PtZnGa (P4_2/mmc, No. 131) | r²SCAN | states at the Fermi level per eV per atom of its element (Pt 5d) 0.22 | states at the Fermi level per eV per atom of its element (Zn 3d) 0.011 | states at the Fermi level per eV per atom of its element (Ga 4s) 0.073 | states at the Fermi level per eV per atom of its element (Ga 4p) 0.49
La6MgGa (I4/mmm) | r²SCAN | states at the Fermi level per eV per atom of its element (La 5d) 0.74 | states at the Fermi level per eV per atom of its element (La 4f) 0.098 | states at the Fermi level per eV per atom of its element (Ga 4s) 0.020 | states at the Fermi level per eV per atom of its element (Ga 4p) 0.66
ScZrGa6 (P4/mmm, No. 123) | r²SCAN | states at the Fermi level per eV per atom of its element (Sc 3d) 0.38 | states at the Fermi level per eV per atom of its element (Zr 4d) 0.37 | states at the Fermi level per eV per atom of its element (Ga 4s) 0.080 | states at the Fermi level per eV per atom of its element (Ga 4p) 0.16
MnZnGa2 (P4/mmm) | r²SCAN | states at the Fermi level per eV per atom of its element (Mn 3d) 0.33 | states at the Fermi level per eV per atom of its element (Zn 3d) 0.008 | states at the Fermi level per eV per atom of its element (Ga 4s) 0.049 | states at the Fermi level per eV per atom of its element (Ga 4p) 0.14
Sc3HfPd4 (R-3m, No. 166) | r²SCAN | states at the Fermi level per eV per atom of its element (Sc 3d) 0.72 | states at the Fermi level per eV per atom of its element (Hf 5d) 0.85 | states at the Fermi level per eV per atom of its element (Pd 4d) 0.19
UNI (P4/nmm, No. 129) | r2SCAN+rVV10 | states at the Fermi level per eV per atom of its element (U 6d) 0.076 | states at the Fermi level per eV per atom of its element (U 5f) 1.33 | states at the Fermi level per eV per atom of its element (N 2p) 0.007 | states at the Fermi level per eV per atom of its element (I 5p) 0.027
ScNiRuAl (Pmmm, No. 47) | r²SCAN | states at the Fermi level per eV per atom of its element (Sc 3d) 0.24 | states at the Fermi level per eV per atom of its element (Ni 3d) 0.14 | states at the Fermi level per eV per atom of its element (Ru 4d) 0.13 | states at the Fermi level per eV per atom of its element (Al 3p) 0.14
Pd5Pt4Si4 (I4/m, No. 87) | r²SCAN | states at the Fermi level per eV per atom of its element (Pd 4d) 0.17 | states at the Fermi level per eV per atom of its element (Pt 5d) 0.17 | states at the Fermi level per eV per atom of its element (Si 3p) 0.21
PtAg4Au (C2/m) | r²SCAN | states at the Fermi level per eV per atom of its element (Pt 5d) 0.28 | states at the Fermi level per eV per atom of its element (Ag 4d) 0.045 | states at the Fermi level per eV per atom of its element (Au 5d) 0.071
Mg14MnAl (P-6m2, No. 187) | r²SCAN | states at the Fermi level per eV per atom of its element (Mn 3d) 0.70 | states at the Fermi level per eV per atom of its element (Al 3p) 0.49
Y3Al5 (Pnma, No. 62) | r²SCAN | states at the Fermi level per eV per atom of its element (Y 4d) 0.75 | states at the Fermi level per eV per atom of its element (Al 3p) 0.32
Nb5Si3 (I4/mcm) | r²SCAN | states at the Fermi level per eV per atom of its element (Nb 4d) 0.53 | states at the Fermi level per eV per atom of its element (Si 3p) 0.071
Sc4MgCo (F-43m, No. 216) | r²SCAN | states at the Fermi level per eV per atom of its element (Sc 3d) 1.16 | states at the Fermi level per eV per atom of its element (Co 3d) 0.46
YPdAu2 (Fmmm, No. 69) | r²SCAN | states at the Fermi level per eV per atom of its element (Y 4d) 0.51 | states at the Fermi level per eV per atom of its element (Pd 4d) 0.13 | states at the Fermi level per eV per atom of its element (Au 5d) 0.056
Ti5Ru6In (Immm) | r²SCAN | states at the Fermi level per eV per atom of its element (Ti 3d) 0.20 | states at the Fermi level per eV per atom of its element (Ru 4d) 0.15 | states at the Fermi level per eV per atom of its element (In 5s) 0.039 | states at the Fermi level per eV per atom of its element (In 5p) 0.26
SrPtAs2 (P2/m, No. 10) | r²SCAN | states at the Fermi level per eV per atom of its element (Sr 4d) 0.095 | states at the Fermi level per eV per atom of its element (Pt 5d) 0.051 | states at the Fermi level per eV per atom of its element (As 4s) 0.015 | states at the Fermi level per eV per atom of its element (As 4p) 0.093
Y2InS (R3m, No. 160) | r2SCAN+rVV10 | states at the Fermi level per eV per atom of its element (Y 4d) 0.75 | states at the Fermi level per eV per atom of its element (In 5s) 0.031 | states at the Fermi level per eV per atom of its element (In 5p) 0.33 | states at the Fermi level per eV per atom of its element (S 3p) 0.037
TmCo3B2 (P6/mmm, No. 191) | r²SCAN | states at the Fermi level per eV per atom of its element (Tm 5d) 0.18 | states at the Fermi level per eV per atom of its element (Co 3d) 0.44 | states at the Fermi level per eV per atom of its element (B 2p) 0.18
Y2Zr5Ir3 (Cmc2_1, No. 36) | r²SCAN | states at the Fermi level per eV per atom of its element (Y 4d) 1.00 | states at the Fermi level per eV per atom of its element (Zr 4d) 1.00 | states at the Fermi level per eV per atom of its element (Ir 5d) 0.28
Sc2V3Ge4 (P2_1/c, No. 14) | r²SCAN | states at the Fermi level per eV per atom of its element (Sc 3d) 0.37 | states at the Fermi level per eV per atom of its element (V 3d) 0.67 | states at the Fermi level per eV per atom of its element (Ge 4s) 0.004 | states at the Fermi level per eV per atom of its element (Ge 4p) 0.087
Sc4PTe2Se (P2/m, No. 10) | r²SCAN | states at the Fermi level per eV per atom of its element (Sc 3d) 0.85 | states at the Fermi level per eV per atom of its element (P 3p) 0.035 | states at the Fermi level per eV per atom of its element (Te 5s) 0.004 | states at the Fermi level per eV per atom of its element (Te 5p) 0.080 | states at the Fermi level per eV per atom of its element (Se 4p) 0.038
La2Pd5Zn3 (Ibam, No. 72) | r²SCAN | states at the Fermi level per eV per atom of its element (La 5d) 0.81 | states at the Fermi level per eV per atom of its element (La 4f) 0.10 | states at the Fermi level per eV per atom of its element (Pd 4d) 0.18 | states at the Fermi level per eV per atom of its element (Zn 3d) 0.008
Sc4Bi2SbTe (P2/m) | r2SCAN+rVV10 | states at the Fermi level per eV per atom of its element (Sc 3d) 0.51 | states at the Fermi level per eV per atom of its element (Bi 6s) 0.002 | states at the Fermi level per eV per atom of its element (Bi 6p) 0.070 | states at the Fermi level per eV per atom of its element (Sb 5s) 0.002 | states at the Fermi level per eV per atom of its element (Sb 5p) 0.058 | states at the Fermi level per eV per atom of its element (Te 5s) 0.003
NiZnSi (Pnma, No. 62) | r²SCAN | states at the Fermi level per eV per atom of its element (Ni 3d) 0.35 | states at the Fermi level per eV per atom of its element (Zn 3d) 0.015 | states at the Fermi level per eV per atom of its element (Si 3p) 0.26
La3Pd2Ge7 (P2/m) | r²SCAN | states at the Fermi level per eV per atom of its element (La 5d) 0.39 | states at the Fermi level per eV per atom of its element (La 4f) 0.089 | states at the Fermi level per eV per atom of its element (Pd 4d) 0.16 | states at the Fermi level per eV per atom of its element (Ge 4s) 0.043 | states at the Fermi level per eV per atom of its element (Ge 4p) 0.27
Nb3PdAu (I4mm, No. 107) | r²SCAN | states at the Fermi level per eV per atom of its element (Nb 4d) 0.62 | states at the Fermi level per eV per atom of its element (Pd 4d) 0.18 | states at the Fermi level per eV per atom of its element (Au 5d) 0.089
La3SnO (Cmmm, No. 65) | r2SCAN+rVV10 | states at the Fermi level per eV per atom of its element (La 5d) 0.88 | states at the Fermi level per eV per atom of its element (La 4f) 0.14 | states at the Fermi level per eV per atom of its element (Sn 5s) 0.012 | states at the Fermi level per eV per atom of its element (Sn 5p) 0.23 | states at the Fermi level per eV per atom of its element (O 2p) 0.056
Sr2Au3GaAl4 (P-4m2, No. 115) | r²SCAN | states at the Fermi level per eV per atom of its element (Sr 4d) 0.54 | states at the Fermi level per eV per atom of its element (Au 5d) 0.090 | states at the Fermi level per eV per atom of its element (Ga 4s) 0.062 | states at the Fermi level per eV per atom of its element (Ga 4p) 0.29 | states at the Fermi level per eV per atom of its element (Al 3p) 0.48
Pd2GeSb (Pmc2_1, No. 26) | r²SCAN | states at the Fermi level per eV per atom of its element (Pd 4d) 0.25 | states at the Fermi level per eV per atom of its element (Ge 4s) 0.10 | states at the Fermi level per eV per atom of its element (Ge 4p) 0.44 | states at the Fermi level per eV per atom of its element (Sb 5s) 0.094 | states at the Fermi level per eV per atom of its element (Sb 5p) 0.39
PrCo4B (P6/mmm, No. 191) | r²SCAN | states at the Fermi level per eV per atom of its element (Pr 5d) 0.33 | states at the Fermi level per eV per atom of its element (Co 3d) 0.56 | states at the Fermi level per eV per atom of its element (B 2p) 0.20
Sc2W2C3 (C2/m, No. 12) | r²SCAN | states at the Fermi level per eV per atom of its element (Sc 3d) 0.24 | states at the Fermi level per eV per atom of its element (W 5d) 0.53 | states at the Fermi level per eV per atom of its element (C 2p) 0.094
MnRh4Al3 (Pmmm, No. 47) | r²SCAN | states at the Fermi level per eV per atom of its element (Mn 3d) 0.27 | states at the Fermi level per eV per atom of its element (Rh 4d) 0.21 | states at the Fermi level per eV per atom of its element (Al 3p) 0.091